DFT results

r²SCAN with HSE06 band edges gives europium on the calcium site in Zn2CuCa2P3 (P6_3/mmc, No. 194) a number of unpaired electrons (q = 0) of 7. r2SCAN gives MnAgOTe (P4/nmm, No. 129) a mean atoms-in-molecules (AIM) charge on Ag of 0.21 e, a mean atoms-in-molecules (AIM) charge on Mn of 1.51 e, a mean atoms-in-molecules (AIM) charge on O of -1.31 e and a mean atoms-in-molecules (AIM) charge on Te of -0.41 e. WC gives LiGeNO (Pmmn, No. 59) (remark: doubtful: it includes the strain energy of another functional's geometry) a formation energy per atom of -1.09 eV/atom. r²SCAN+rVV10 shifted to the HSE06 gap predicts that K3AsS4 (Pnma) has a refractive index for 589 nm light polarised parallel to the a-axis of 2.07, a refractive index n_b at 589 nm of 2.08 and a RI at 589 nm (along c) of 2.03.